Formula	Symmetry	Method	Unit cell volume [Å³]	Number of formula units Z
manganese ruthenium oxide (Mn₂RuO₄)	P4₁	DFT-r2SCAN	310.5	4